We ran r2SCAN+rVV10 on rhombohedral Sc₂ZrC₂Cl₂ [R3̄m] and found that its ΔEf is -1.62 eV per atom.
When tetragonal CuBe₂BS₄ [I4̄] is calculated with HSE, the ΔEf is -0.79 eV per atom.